DFT-r2SCAN gives Cu₂Ba₃O₅ (space group #71) a mean-field ordering temperature of 401 K, a Curie–Weiss temperature of -305 K, a magnon energy bandwidth of 396 meV and a maximum magnon velocity of 250 km s⁻¹.
r2SCAN+U gives KVS₂O₈ (space group #12) a mean-field ordering temperature of 1.8 K and a Curie–Weiss temperature of -1.4 K.
DFT-r2SCAN predicts that InY (space group #63) has a mean-field ordering temperature of 45 K, a Curie–Weiss temperature of 45 K and a magnon energy bandwidth of 143 meV.
DFT-r2SCAN gives Zn₂FeZr₆ (space group #189) a mean-field ordering temperature of 286 K and a Curie–Weiss temperature of 286 K.